First-principles data

Formula  Space group  Case  Theory  Result
Ba12Ag5In  Immm  -  DFT-r2SCAN  energy of formation -0.21 eV per atom
disilver tungstate  Pnnm, No. 58  gap: HSE06, wavelength: 589, thickness: 500  r2SCAN with independent particles and HSE06's gap, at 589 nm  refractive index at 589 nm, if that lies below the direct gap 2.26; birefringence at 589 nm, if that lies below the direct gap 0.104
Ni7Fe5  C2/m, No. 12  -  DFT-r2SCAN  largest atomic moment 3.01 μB; magnetisation 1.68 T; size of the spin polarisation at Fermi level 57 %; lead of parallel spins over the best other order 65 meV per magnetic atom
Cu5Pd5Y2  Pmmm, No. 47  -  DFT-r2SCAN  energy of formation -0.50 eV per atom